Calculated properties

ZrTiFeAl3 (#160) | EAM (force field) (remark: doubtful: it relaxed to a cell whose proportions differ from the given one's by over 8%) | cell volume V (hexagonal axes, Z = 3): 295.8 Å³
Nb2Mo (#63) | MACE-MPA-0 (machine-learned potential) | volume of the conventional unit cell: 206.9 Å³ | number of formula units Z: 4
TlAlZr2O6 (#38) | PBE | cell volume V: 371.8 Å³ | number of atoms in the cell: 20
LaAg4In (F-43m) | HSE06 | volume of the unit cell (24 atoms): 513.8 Å³
TaNbCo4Al2 (P4/mmm) | PBEsol | cell volume V: 102.1 Å³ | number of formula units Z: 1
Ti3Nb3Al2C4 (#164) | SevenNet-l3i5 (machine-learned potential) | unit-cell volume: 159.0 Å³ | number of atoms in the cell: 12 | volume per atom: 13.25 Å³
Ge5C (#119) | r2SCAN | unit cell volume: 226.2 Å³ | number of atoms in the cell: 12
LiAsN2 (#122) | r2SCAN+rVV10 | cell volume: 172.0 Å³ | number of atoms in the cell: 16